1. orthorhombic SrZrO₃(010)/orthorhombic CaNb₂O₄(100) interface: r2SCAN+rVV10 interface separation energy 0.82 J/m2, shortest nearest-neighbor distance across the interface 2.09 Å, interface dipole Δ -1.04 eV
2. perovskite YScO₃(100)/cubic SrTiO₃(110) interface: r2SCAN+rVV10 interface separation energy 2.82 J/m2, shortest nearest-neighbor distance across the interface 1.98 Å, interface dipole Δ -0.283 eV